[HSE03] RuNi4Si10 in C2/m, Pd substituting for Ni (site 2 of 2), 1 in 12: density of states N(E) averaged over approximately EF ± 0.4 eV = 0.208 states/eV per atom